Calculated properties

compound, symmetry, theory, result
Na₂MgPdH₆, Fm3̄m, r2SCAN, volume of the conventional unit cell (Z = 4) 415.2 Å³
Al₃PAs₂, P3m1, LAK, unit cell volume (Z = 2) 271.0 Å³